DFT results

Within DFT (LDA), the Zn-Sn compound Zn$_3$Sn$_5$ [No. 47] is found to have a volume of the unit cell (Z = 1) of 173.9 Å³ and a volume per atom of 21.73 Å³.
Within HSE06+D3, RbAuI$_3$ (rubidium gold iodide) [No. 12] is found to have a volume of the unit cell of 766.4 Å³ and a number of atoms in the cell of 20.